Mg2AuAg (No. 123)
functional: DFT (LDA)
D(E) averaged from about 0.2 eV below to about 0.2 eV above E_F: 0.284 states/eV per atom
⟨v_F⟩: 11.78 10⁵ m/s
isotropically averaged Drude plasma energy: 8.199 eV
ħω_p,c: 8.181 eV
ρ_0λ averaged over transport directions: 9.470 10⁻¹⁶ Ω m²
ρλ figure of merit for basal-plane transport: 9.552 10⁻¹⁶ Ω m²

Li3ReH8 (I-42m)
functional: r2SCAN shifted to the HSE06 gap
direct absorption onset at α = 1 μm⁻¹: 4.70 eV
calculated offset of the absorption onset above the band gap: 0.76 eV
direct absorption onset at α = 10 μm⁻¹: 6.58 eV
absorption coefficient at 589 nm from direct transitions: 0.00 per μm
ideal solar conversion efficiency of a 0.5 micron thick PV cell without phonon-assisted absorption: 0.0 %

Ba2SrWSe6 (C2/m)
functional: SG4
min. optical phonon freq. at Γ (imag. as negative): -112.7 cm^-1

YScF6 (No. 166)
functional: DFT (r2SCAN)
total magnetic moment per atom: 0.0 Bohr magnetons per atom